Simulation summary

## orthorhombic GaRhS3 [Pnma, #62], at 600 kelvin
DFT-r2SCAN results
median MFP of heat-carrying phonons: 44 nm
median group velocity v_g of the heat carriers: 2.4 km/s
median lifetime of heat-carrying phonons: 17 ps

## orthorhombic calcium selenite [Pnma, #62], at 300 kelvin
DFT-r2SCAN results
median MFP of heat-carrying phonons: 20 nm
median group velocity v_g of the heat carriers: 2.5 km/s
median lifetime of heat-carrying phonons: 7.3 ps

## CuAu-I ordered InGaAs2 [P-4m2], at 300 K
r2SCAN+rVV10 results
median MFP of heat-carrying phonons: 230 nm
median group velocity v_g of the heat carriers: 2.3 km/s
median lifetime of heat-carrying phonons: 100 ps

## trigonal C5V6, at 300 kelvin
DFT-r2SCAN results
median MFP of heat-carrying phonons: 140 nm
median group velocity v_g of the heat carriers: 5.0 km/s
median lifetime of heat-carrying phonons: 34 ps

## orthorhombic Ho2O4SSi [Pbcm, #57], at 600 kelvin
DFT-r2SCAN results
median MFP of heat-carrying phonons: 8.2 nm
median group velocity v_g of the heat carriers: 2.4 km/s
median lifetime of heat-carrying phonons: 3.9 ps

## alpha-lanthanum disulfide [P21/c, #14], at 600 kelvin
DFT-r2SCAN results
median MFP of heat-carrying phonons: 8.9 nm
median group velocity v_g of the heat carriers: 2.5 km/s
median lifetime of heat-carrying phonons: 3.4 ps

## orthorhombic La4O4SSe2 [Amm2, #38], at 300 kelvin
DFT-r2SCAN results
median MFP of heat-carrying phonons: 14 nm
median group velocity v_g of the heat carriers: 2.2 km/s
median lifetime of heat-carrying phonons: 7.8 ps

## rhombohedral K3S8Sc3Sn [R-3m, #166], at 300 kelvin
DFT-r2SCAN results
median MFP of heat-carrying phonons: 25 nm
median group velocity v_g of the heat carriers: 2.9 km/s
median lifetime of heat-carrying phonons: 7.4 ps

## monoclinic AgCaSe3Y [P21/m, #11], at 300 kelvin
r2SCAN+rVV10 results
median MFP of heat-carrying phonons: 22 nm
median group velocity v_g of the heat carriers: 2.0 km/s
median lifetime of heat-carrying phonons: 11 ps

## tetragonal zinc thiogallate [P-42m, #111], at 300 kelvin
DFT-r2SCAN results
median MFP of heat-carrying phonons: 130 nm
median group velocity v_g of the heat carriers: 2.8 km/s
median lifetime of heat-carrying phonons: 40 ps

## monoclinic Ge2P2S6 [Pc, #7], at 300 kelvin
r2SCAN+rVV10 results
median MFP of heat-carrying phonons: 25 nm
median group velocity v_g of the heat carriers: 2.0 km/s
median lifetime of heat-carrying phonons: 12 ps

## Heusler Co2FeGe, at 300 kelvin
DFT-r2SCAN results
median MFP of heat-carrying phonons: 23 nm
median group velocity v_g of the heat carriers: 2.5 km/s
median lifetime of heat-carrying phonons: 9.3 ps

## Ca5Si2N6 [C2/m], at 300 K
DFT-r2SCAN results
median MFP of heat-carrying phonons: 2.6 nm
median group velocity v_g of the heat carriers: 2.7 km/s
median lifetime of heat-carrying phonons: 1.1 ps

## tetragonal BiCa2 [I4/mmm, #139], at 300 kelvin
r2SCAN+rVV10 results
median MFP of heat-carrying phonons: 36 nm
median group velocity v_g of the heat carriers: 2.2 km/s
median lifetime of heat-carrying phonons: 17 ps

## monoclinic AuMnO3 [P21/m, #11], at 300 kelvin
r2SCAN+U results
median MFP of heat-carrying phonons: 75 nm
median group velocity v_g of the heat carriers: 2.8 km/s
median lifetime of heat-carrying phonons: 26 ps

## M'-LuTaO4 [P2/c], at 600 K
DFT-r2SCAN results
median MFP of heat-carrying phonons: 4.3 nm
median group velocity v_g of the heat carriers: 2.5 km/s
median lifetime of heat-carrying phonons: 2.1 ps

## BN [F-43m], at 600 K
DFT-r2SCAN results
median MFP of heat-carrying phonons: 65 nm
median group velocity v_g of the heat carriers: 9.0 km/s
median lifetime of heat-carrying phonons: 6.1 ps

## triclinic BaCrO7P2 [P-1, #2], at 600 kelvin
r2SCAN+U results
median MFP of heat-carrying phonons: 3.7 nm
median group velocity v_g of the heat carriers: 2.3 km/s
median lifetime of heat-carrying phonons: 1.6 ps

## tetragonal OSZn2 [I-42d, #122], at 300 kelvin
DFT-r2SCAN results
median MFP of heat-carrying phonons: 180 nm
median group velocity v_g of the heat carriers: 3.0 km/s
median lifetime of heat-carrying phonons: 55 ps

## orthorhombic BaFeKO3 [Cmce, #64], at 300 kelvin
r2SCAN+U results
median MFP of heat-carrying phonons: 3.5 nm
median group velocity v_g of the heat carriers: 2.2 km/s
median lifetime of heat-carrying phonons: 1.6 ps

## orthorhombic P2S7Zr [Fddd, #70], at 300 kelvin
r2SCAN+rVV10 results
median MFP of heat-carrying phonons: 49 nm
median group velocity v_g of the heat carriers: 2.1 km/s
median lifetime of heat-carrying phonons: 19 ps

## Y2ZnS4 [Fd-3m], at 600 K
DFT-r2SCAN results
median MFP of heat-carrying phonons: 61 nm
median group velocity v_g of the heat carriers: 2.7 km/s
median lifetime of heat-carrying phonons: 21 ps

## hexagonal MoN2Zn [P63/mmc, #194], at 600 kelvin
DFT-r2SCAN results
median MFP of heat-carrying phonons: 5.5 nm
median group velocity v_g of the heat carriers: 3.7 km/s
median lifetime of heat-carrying phonons: 1.3 ps

## orthorhombic BeSiN2 [Pna21], at 600 K
DFT-r2SCAN results
median MFP of heat-carrying phonons: 50 nm
median group velocity v_g of the heat carriers: 6.5 km/s
median lifetime of heat-carrying phonons: 7.3 ps

## rhombohedral Al3NO3 [R-3m, #166], at 600 kelvin
DFT-r2SCAN results
median MFP of heat-carrying phonons: 36 nm
median group velocity v_g of the heat carriers: 6.4 km/s
median lifetime of heat-carrying phonons: 5.0 ps

## tetragonal AgGaMg2Te4 [I-42m, #121], at 300 kelvin
r2SCAN+rVV10 results
median MFP of heat-carrying phonons: 76 nm
median group velocity v_g of the heat carriers: 1.6 km/s
median lifetime of heat-carrying phonons: 46 ps

## orthorhombic BeS2Zn [Pmn21, #31], at 600 kelvin
DFT-r2SCAN results
median MFP of heat-carrying phonons: 86 nm
median group velocity v_g of the heat carriers: 3.2 km/s
median lifetime of heat-carrying phonons: 24 ps

## cubic CaO4Rh2 [Fd-3m, #227], at 600 kelvin
DFT-r2SCAN results
median MFP of heat-carrying phonons: 33 nm
median group velocity v_g of the heat carriers: 3.1 km/s
median lifetime of heat-carrying phonons: 9.1 ps

## monoclinic Cu2HgS3SeSi [Cm, #8], at 300 kelvin
DFT-r2SCAN results
median MFP of heat-carrying phonons: 39 nm
median group velocity v_g of the heat carriers: 1.8 km/s
median lifetime of heat-carrying phonons: 18 ps

## tetragonal BrCrO3Sr2 [P4/nmm, #129], at 300 kelvin
r2SCAN+U+rVV10 results
median MFP of heat-carrying phonons: 31 nm
median group velocity v_g of the heat carriers: 2.7 km/s
median lifetime of heat-carrying phonons: 11 ps

## tetragonal O4V2Zn [I41/a, #88], at 300 kelvin
r2SCAN+U results
median MFP of heat-carrying phonons: 160 nm
median group velocity v_g of the heat carriers: 3.6 km/s
median lifetime of heat-carrying phonons: 38 ps

## orthorhombic AlS5ScSr2 [Cmc21, #36], at 300 kelvin
DFT-r2SCAN results
median MFP of heat-carrying phonons: 20 nm
median group velocity v_g of the heat carriers: 2.4 km/s
median lifetime of heat-carrying phonons: 8.1 ps